Simulation summary

Q: What does PBEsol+SOC give for CsKNa2Te2 [P4mm]?
A: The mean electron mass is 0.22 electron masses.

Task: estimate the r2SCAN+U result for MgFe$_2$O(PO$_4$)$_2$ [Pnma].
Answer: mean electron mass 3.90 electron masses

Task: estimate the r2SCAN meta-GGA result for olivine-type LiScGeO$_4$.
Answer: mean electron mass 0.67 electron masses

Task: estimate the HLE17 result for PbMg$_4$SeTe$_4$ [I4/mmm].
Answer: mean electron mass 0.31 electron masses

Q: What does r2SCAN meta-GGA give for lithium silver gallium selenide (LiAgGa$_2$Se$_4$) [I$\bar{4}$]?
A: The mean electron mass is 0.19 electron masses.

Task: estimate the r2SCAN+U result for potassium uranium titanium oxide (KUTiO$_5$) [C2/c].
Answer: mean electron mass 4.30 electron masses

Task: estimate the EV93 result for magnesium tin zinc selenide (MgSn$_2$ZnSe$_4$) [P$\bar{4}$2m].
Answer: mean electron mass 0.32 electron masses

Task: estimate the r2SCAN+rVV10 result for platinum oxide (PtO$_2$) [R$\bar{3}$m].
Answer: mean electron mass 1.30 electron masses

Task: estimate the r2SCAN+U result for Sr2MnF6 [P42/mnm].
Answer: mean electron mass 0.56 electron masses

Task: estimate the r2SCAN+U result for bismuth molybdenum fluoride (BiMo$_2$F$_{11}$) [Ibam].
Answer: mean electron mass 4.20 electron masses

Task: estimate the r2SCAN meta-GGA result for CsCdAsO$_4$ [P2$_1$/m].
Answer: mean electron mass 0.43 electron masses

Q: What does r2SCAN+rVV10 give for potassium copper arsenide (K$_5$CuAs$_2$) [R$\bar{3}$m]?
A: The mean electron mass is 0.25 electron masses.

Q: What does r2SCAN meta-GGA give for boralsilite (Al$_{16}$Si$_2$B$_6$O$_{37}$)?
A: The mean electron mass is 0.57 electron masses.

Q: What does r2SCAN+U give for MgMn$_2$Sb$_4$O$_{12}$ [P1]?
A: The mean electron mass is 1.00 electron masses.

Task: estimate the r2SCAN+rVV10 result for rubidium cadmium titanium sulfide (Rb$_2$CdTiS$_4$) [Pmmn].
Answer: mean electron mass 1.30 electron masses

Q: What does SCAN+rVV10 give for TlGa3O4Cl4 [Fmm2]?
A: The mean electron mass is 0.36 electron masses.

Task: estimate the r2SCAN+rVV10 result for Sr$_5$N$_2$S$_2$ [C2/m].
Answer: mean electron mass 0.34 electron masses

Q: What does LAK give for Pb$_8$Se$_3$Te$_2$S$_3$ [P2/m]?
A: The mean electron mass is 0.24 electron masses.

Q: What does r2SCAN meta-GGA give for sodium thallium chromium oxide (NaTlCrO₄) [P2₁/m]?
A: The mean electron mass is 4.90 electron masses.

Task: estimate the GGA-PBEsol result for silver bismuth gallium oxide (Ag$_2$BiGaO$_4$) [P$\bar{3}$m1].
Answer: mean electron mass 0.38 electron masses

Task: estimate the r2SCAN meta-GGA result for Fr$_2$NbOF$_5$ [I4mm].
Answer: mean electron mass 36.00 electron masses

Task: estimate the HSE12s result for ordered Cs$_{0.2}$Rb$_{0.8}$Cl [Immm].
Answer: mean electron mass 0.43 electron masses

Q: What does r2SCAN+rVV10 give for C$_{24}$H$_{46}$Cl$_2$P$_2$Pd [P$\bar{1}$]?
A: The mean electron mass is 1.90 electron masses.

Task: estimate the r2SCAN+rVV10 result for FeZr6Br14 [Cmce].
Answer: mean electron mass 11.00 electron masses

Q: What does DFT-LDA give for Mg$_4$Sn$_3$GeAs$_8$ [P1] (-1% uniaxial strain along [001])?
A: The mean electron mass is 0.06 electron masses.

Task: estimate the GGA-PBEsol result for Na$_2$InBS$_4$ [I$\bar{4}$].
Answer: mean electron mass 0.31 electron masses

Q: What does r2SCAN+rVV10 give for copper gallium telluride (CuGa$_5$Te$_8$) [C2]?
A: The mean electron mass is 0.21 electron masses.

Task: estimate the GGA-PBEsol result for B3 MgTe (at 1.5 GPa).
Answer: mean electron mass 0.17 electron masses

Q: What does r2SCAN+rVV10 give for calcium indium sulfide (Ca$_2$In$_2$S$_5$) [P$\bar{3}$m1]?
A: The mean electron mass is 0.25 electron masses.

Q: What does vdW-DF2 give for lithium zinc hydride (LiZnH$_3$) [R$\bar{3}$c]?
A: The mean electron mass is 0.55 electron masses.

Q: What does r2SCAN meta-GGA give for strontium yttrium bismuth oxide (Sr$_2$YBiO$_6$) [Fm$\bar{3}$m]?
A: The mean electron mass is 0.46 electron masses.

Task: estimate the r2SCAN+rVV10 result for Ag2CuVTe4 [P-42m].
Answer: mean electron mass 2.90 electron masses